We ran r2SCAN+rVV10 on BiLa2K3Te6 [C2/m] and found that its Bi 6s-band center vs. VBM (occupied states) is -10.17 eV, its Bi 6p orbital occupancy per atom is 2.4, its Te 5s orbital occupancy per atom is 1.8, its Te 5s-band center vs. VBM (occupied states) is -9.56 eV, its Te 5p orbital occupancy per atom is 4.8 and its Te 5p-band center vs. VBM (occupied states) is -1.08 eV. When the NiSi2–InGaAs2(001) interface is calculated with DFT-r2SCAN, the interfacial energy γ is 1.18 J m⁻². When SrCo6O11 [P63/mmc] (at 300 K) is calculated with r2SCAN+U, the lattice thermal conductivity κL is 13 W/(m·K), the lattice contribution to thermal conductivity in the isotopically pure limit is 13 W/(m·K), the phonon thermal conductivity for a grain size of 100 nm is 7.8 W/(m·K), the phonon thermal diffusivity is 4.2 mm²/s, the isochoric heat capacity Cv is 3.04 MJ/(m³ K) and the heat-capacity-weighted phonon–phonon linewidth in per cent of frequency is 0.94. We ran r2SCAN with HSE06 band edges on a Bi vacancy in TiBi12O20 [I23] and found that its number of unpaired electrons (q = +2) is 1, its number of unpaired electrons (q = +1) is 2, its number of unpaired electrons (q = 0) is 1, its number of unpaired electrons (q = -1) is 0.00 and its number of unpaired electrons (q = -3) is 0.00. We ran DFT-r2SCAN on Al3LaO6 [C2/c] and found that its electron Fröhlich coupling constant is 2.65, its Eb (electron polaron) is 152 meV, its electron polaron mass is 0.83 m_0, its αh is 6.36 and its ⟨ħω_LO⟩ is 55 meV. We ran r2SCAN+U on Fe3MnLi4O8 [C2/m] (remark: Some of its fitted couplings may be false, so none of these values can be relied on) and found that its Néel temperature is 84 K, its MFA critical temperature Tc is 182 K, its Curie-Weiss temperature θCW is -23 K, its energy span of the magnon dispersion is 34 meV, its maximum spin wave speed c_max is 1.3 km/s and its slowest magnon speed is 0.54 km/s. When C14H16BrNO4 [P21] is calculated with DFT-HSE06, the calculated Eg^dir is 3.44 eV and the bandgap calculated with spin–orbit coupling (SOC) is 3.43 eV. When In4IrSr [Cmcm] is calculated with DFT-r2SCAN, the minimum Ir–In interatomic distance is 2.66 Å, the shortest In–In bond length is 2.99 Å and the minimum Sr–In interatomic distance is 3.36 Å. When LuLaSi2 [Amm2] is calculated with DFT-HSE06, the density of states within about 0.2 eV of the Fermi energy is 0.538 states/eV per atom, the average vF is 4.085 10⁵ m/s, the Voigt–Reuss–Hill shear modulus is 55.42 GPa, the Hill-averaged Young's modulus is 136.2 GPa, the polycrystalline Poisson's ratio ν (Hill average) is 0.229 and the speed of sound (longitudinal, polycrystalline) is 4.865 km/s. When PdGeTeS2 [C2/m] is calculated with r2SCAN+rVV10, the second-order elastic constant C46 is 1.1 GPa. When ZrScGe4 [Amm2] is calculated with DFT-r2SCAN, the ε″ (interband, 0.5 eV) is 58, the ε″ (interband, 0.75 eV) is 31, the ε″ (interband, 1 eV) is 35, the ε″ (interband, 1.25 eV) is 37, the ε″ (interband, 1.5 eV) is 33 and the ε″ (interband, 2 eV) is 23. When Np3K2RbS8 [Cm] is calculated with r2SCAN+rVV10, the net spin moment μS from a spin-orbit calculation is 7.64 μB per formula unit.